Calculated properties

## germanium, interstitial Mn (Mn<sub>i</sub>) diffusion, diamond-cubic, doubly positive, unpaired electrons: 5
RPA+ on r²SCAN's orbitals results
three-dimensional diffusion barrier: 0.56 eV

## gallium monoarsenide, interstitial Hf (Hf<sub>i</sub>) diffusion, zinc-blende, singly positive, unpaired electrons: 3
DFT-HSE06 results
remark: The search reached its limit of time before it had tried every likely hop, so a lower path is likelier than usual; If the spin changes on the way, to 1 unpaired electrons, the barrier in r2SCAN could be as low as 0.88 eV
three-dimensional diffusion barrier: 1.87 eV

## boron monoarsenide (F-43m, no. 216), interstitial N (N<sub>i</sub>) diffusion, zinc-blende, singly positive
DFT-HSE06 results
three-dimensional migration energy: 1.72 eV

## Al2O3 (C2/m), Zn migration by the vacancy mechanism, θ-phase, on Al's site, paired with a vacancy of Al, charge -4
DFT-r2SCAN results
remark: The guest and the vacancy have formal charges of one sign, so they may repel, and be kept together only by the definition
migration barrier along [0 1 0]: 2.16 eV
energy of the highest saddle point for an impurity jump: 1.70 eV
activation barrier for migration along the (2 0 -1) plane (upper bound): 2.68 eV
upper limit on E<sub>mig</sub> for 3D diffusion: 3.02 eV

## C, Ga migration by the interstitial mechanism, diamond-cubic, charge +1
DFT-r2SCAN results
migration barrier along [0 1 1]: 3.51 eV

## carborundum (P6<sub>3</sub>mc, no. 186), Si-vacancy-assisted migration of Si-site Te, 4H, singly positive, unpaired electrons: 1
DFT-HSE06 results
E<sub>m</sub> in the (0 0 1) plane: 6.13 eV
energy of the highest saddle point for an impurity jump: 5.21 eV

## dicalcium manganate (I4<sub>1</sub>/acd, no. 142), interstitial Ca (Ca<sub>i</sub>) diffusion, ion charge: 2, path: the easiest
HSE06 on a learned potential's paths results
migration energy ΔE<sub>m</sub>: 0.39 eV

## indium monophosphide, interstitial Pd (Pd<sub>i</sub>) diffusion, zinc-blende, net charge 0
CCSD(T) embedded in RPA+ results
remark: The region's orbitals weren't clearly set apart from the rest in both structures, so the two regions may not be alike
three-dimensional diffusion barrier: 0.68 eV

## red copper oxide (Pn-3m, no. 224), interstitial P (P<sub>i</sub>) diffusion, cuprite, singly positive
DFT-HSE06 results
remark: At the highest saddle the closed shell isn't the lowest electronic state
three-dimensional migration energy: 1.25 eV

## gallium mononitride, interstitial Fe (Fe<sub>i</sub>) diffusion, wurtzite, doubly positive, unpaired electrons: 4
RPA+ on HSE06's orbitals results
remark: this method missed its lab check
E<sub>m</sub> in the (0 0 1) plane: 1.06 eV

## Co3GaAl2 (P4/mmm), Co migration by the interstitial mechanism, path: the easiest
r²SCAN on a learned potential's paths results
migration energy ΔE<sub>m</sub>: 0.40 eV

## metallic silver (Fm-3m, no. 225), interstitial B (B<sub>i</sub>) diffusion, fcc
DFT-r2SCAN results
three-dimensional migration energy: 0.87 eV

## germanium(IV) oxide, interstitial W (W<sub>i</sub>) diffusion, rutile, net charge +6
DFT-HSE06 results
remark: r2SCAN's barrier changed by -0.87 eV from the smaller supercell to the larger, so it may not be converged in the cell's size; In r2SCAN a form with the displaced host atom further from the guest, or the host further rearranged, lies up to 0.9 eV below the lowest compact form; this method missed its lab check
migration barrier along [0 0 1]: 1.82 eV

## yttrium sesquioxide, interstitial C (C<sub>i</sub>) diffusion, bixbyite, doubly negative
DFT-r2SCAN results
remark: this method missed its lab check
migration barrier along [0 1 0]: 1.64 eV

## zinc monosulfide, interstitial Ga (Ga<sub>i</sub>) diffusion, zinc-blende, singly positive
DFT-HSE06 results
remark: this method missed its lab check
three-dimensional diffusion barrier: 0.33 eV

## titanium(IV) oxide, V<sub>Ti</sub> migration, anatase, net charge -4
DFT-HSE06 results
remark: not checked against measurements
E<sub>mig</sub> for a single NN jump of 3.05 Å: 2.00 eV

## gallium(III) antimonide, interstitial P (P<sub>i</sub>) diffusion, zinc-blende, singly positive
CCSD(T) embedded in RPA+ results
remark: The region's orbitals weren't clearly set apart from the rest in both structures, so the two regions may not be alike; The program warned of embedding_orbital_count_uncertain
three-dimensional diffusion barrier: 0.58 eV

## BaBiO(BO3) (Pnma), Ba migration by the vacancy mechanism, charge: 2, path: the easiest
HSE06 on a learned potential's paths results
migration energy ΔE<sub>m</sub>: 2.34 eV

## aluminium arsenide (F-43m, no. 216), interstitial Fe (Fe<sub>i</sub>) diffusion, zinc-blende, singly positive, unpaired electrons: 3
DFT-HSE06 results
three-dimensional migration energy: 0.63 eV

## zinc monoselenide (F-43m, no. 216), Zn-vacancy-assisted migration of Zn-site Na, zinc-blende, triply negative
DFT-HSE06 results
remark: The guest and the vacancy have formal charges of one sign, so they may repel, and be kept together only by the definition; In r2SCAN a form with the empty site further from the guest, or the host further rearranged, lies up to 0.2 eV below the lowest compact form; The r2SCAN search in 128 sites also met a path whose top is at only about 1.0 eV
three-dimensional migration energy: 1.18 eV

## lanthanum sesquioxide (P-3m1, no. 164), interstitial Ca (Ca<sub>i</sub>) diffusion, hexagonal, doubly positive
DFT-r2SCAN results
E<sub>m</sub> in the (0 0 1) plane: 1.44 eV
upper limit on E<sub>mig</sub> for 3D diffusion: 2.58 eV

## Ca<sub>2</sub>GaAlO<sub>5</sub> (Ima2, no. 46), V<sub>Ca</sub> migration, ion charge: 2, path: the easiest
r²SCAN on a learned potential's paths results
migration energy ΔE<sub>m</sub>: 1.98 eV

## Si, W migration by the interstitial mechanism, diamond-cubic, charge +1, unpaired electrons: 1
DFT-HSE06 results
remark: If the spin changes on the way, to 3 unpaired electrons, the barrier in r2SCAN could be as low as 2.05 eV; If the spin changes on the way, to 3 unpaired electrons, the barrier in HSE06 could be as low as 1.92 eV
three-dimensional diffusion barrier: 2.12 eV

## ZrSiO4 (I41/amd), W migration by the interstitial mechanism, zircon-type, charge +2, unpaired electrons: 2
DFT-HSE06 results
remark: If the spin changes on the way, to 0 unpaired electrons, the barrier in r2SCAN could be as low as 0.99 eV; If the spin changes on the way, to 0 unpaired electrons, the barrier in HSE06 could be as low as 1.05 eV
migration barrier along [0 0 1]: 1.17 eV

## CuAu-ordered Ga<sub>2</sub>AsP, V<sub>Ga</sub> migration, ion charge: 3, path: the easiest
HSE06 on a learned potential's paths results
migration energy ΔE<sub>m</sub>: 1.97 eV

## diindium trioxide, In-vacancy-assisted migration of In-site Ge, bixbyite, doubly negative
DFT-HSE06 results
remark: this method missed its lab check
three-dimensional diffusion barrier: 2.13 eV

## SiO2, Be migration by the interstitial mechanism, α-quartz, charge +2
DFT-r2SCAN results
remark: this method missed its lab check
migration barrier along [0 0 1]: 0.49 eV

## cadmium(II) telluride, interstitial S (S<sub>i</sub>) diffusion, zinc-blende, net charge 0
DFT-r2SCAN results
remark: The final single points moved r2SCAN's barrier by +0.14 eV, so it depends on the k-points, or on which electronic state a run finds; this method missed its lab check
three-dimensional diffusion barrier: 0.37 eV

## InGaAs2, Sn migration by the interstitial mechanism, ordered zinc-blende, charge +2
RPA+ on HSE06's orbitals results
remark: In r2SCAN a form with the displaced host atom further from the guest, or the host further rearranged, lies up to 0.1 eV below the lowest compact form; The program warned of gap_may_close
E<sub>m</sub> in the (0 0 1) plane: 0.85 eV

## hafnium(IV) oxide, Hf-vacancy-assisted migration of Hf-site Al, monoclinic, net charge -5
RPA+ on r²SCAN's orbitals results
remark: The guest and the vacancy have formal charges of one sign, so they may repel, and be kept together only by the definition; this method missed its lab check
migration barrier along [0 0 1]: 2.05 eV

## HfZrO4 (Pc), Pt migration by the interstitial mechanism, ordered ferroelectric, charge +2
DFT-HSE06 results
migration barrier along [1 0 0]: 2.28 eV

## zirconium(IV) oxide (P2<sub>1</sub>/c, no. 14), interstitial Fe (Fe<sub>i</sub>) diffusion, monoclinic, triply positive, unpaired electrons: 3
DFT-HSE06 results
remark: If the spin changes on the way, to 5 unpaired electrons, the barrier in r2SCAN could be as low as 2.87 eV; If the spin changes on the way, to 5 unpaired electrons, the barrier in HSE06 could be as low as 2.59 eV
migration barrier along [1 0 1]: 2.95 eV